Q: What does r²SCAN give for ZrGe2O6 (R3)?
A: The cell volume (hexagonal axes, Z = 3) is 306.4 Å³ and the volume per atom is 11.35 Å³.

Q: What does r²SCAN give for Co5Pt (P4/mmm, #123)?
A: The cell volume V is 70.32 Å³, the number of formula units Z is 1 and the volume per atom is 11.72 Å³.

Q: What does r2SCAN+rVV10 give for Fr2MnS4V (C2/c, #15)?
A: The unit-cell volume is 978.6 Å³ and the number of formula units Z is 4.

Task: estimate the r²SCAN result for BaSn3 (Pm-3m, #221).
Answer: unit cell volume (Z = 1) 122.6 Å³

Q: What does GGA-PBEsol give for Al3Ti2 (I4/mmm, #139)?
A: The unit cell volume is 162.7 Å³ and the number of atoms in the cell is 10.

Q: What does r²SCAN give for NiSeTe (P2_13, #198)?
A: The unit-cell volume is 234.3 Å³, the number of formula units Z is 4 and the volume per atom is 19.52 Å³.

Q: What does r²SCAN give for Ga2HgSe3 (C2/m, #12)?
A: The cell volume is 652.3 Å³ and the number of formula units Z is 4.

Task: estimate the PET-OMat-S (machine-learned potential) result for AlMn2NbS6 (R3, #146).
Answer: cell volume V (hexagonal axes, Z = 3) 545.9 Å³

Q: What does BLYP give for Mg6SnZn (Amm2, #38)?
A: The unit-cell volume is 365.8 Å³ and the number of atoms in the cell is 16.

Q: What does r²SCAN give for ZrGa (Cmcm)?
A: The cell volume (Z = 4) is 153.9 Å³ and the volume per atom is 19.24 Å³.

Task: estimate the vdW-DF2 result for beta-GaNi.
Answer: cell volume V (Z = 1) 27.59 Å³

Q: What does r²SCAN give for ordered Ga0.5Al0.5P0.5Sb0.5 (P-4m2, #115)?
A: The unit cell volume is 196.0 Å³ and the number of atoms in the cell is 8.

Q: What does revTPSS give for RbPSe6 (Pca21)?
A: The cell volume is 965.4 Å³ and the number of atoms in the cell is 32.

Q: What does PET-MAD-S 1.6 (machine-learned potential) give for Al3Au2Hf3Rh (P-62m, #189)?
A: The cell volume (Z = 1) is 157.9 Å³.

Q: What does GGA-PBEsol give for AlSe4W (C2/m, #12)?
A: The unit cell volume (24 atoms) is 497.9 Å³.

Task: estimate the r²SCAN result for Ca3MoO5 (P3).
Answer: conventional cell volume (27 atoms) 354.2 Å³

Q: What does SevenNet-0 (machine-learned potential) give for body-centered cubic W?
A: The cell volume is 32.47 Å³ and the number of atoms in the cell is 2.

Task: estimate the PET-OMat-S (machine-learned potential) result for CaCeLaZn (I4/mmm, #139).
Answer: unit-cell volume (16 atoms) 518.7 Å³ and volume per atom 32.42 Å³

Q: What does vdW-DF3-opt1 give for YC6 (R-3m)?
A: The conventional cell volume (hexagonal axes, Z = 3) is 214.2 Å³.

Task: estimate the rVV10 result for CdSbI (P21/m).
Answer: conventional cell volume (Z = 2) 236.0 Å³

Q: What does GGA-PBEsol give for orthorhombic perovskite O3SnSr (Pnma, #62)?
A: The unit cell volume is 264.2 Å³, the number of formula units Z is 4 and the volume per atom is 13.21 Å³.

Q: What does r2SCAN+rVV10 give for SrBi2O6 (P-31m)?
A: The cell volume V (Z = 1) is 142.0 Å³.

Task: estimate the GGA-PBE result for SbGaN2 (P-4m2).
Answer: conventional cell volume (4 atoms) 60.42 Å³

Task: estimate the r²SCAN result for LaMn2O6Y (R3, #146).
Answer: conventional cell volume (hexagonal axes, Z = 3) 350.1 Å³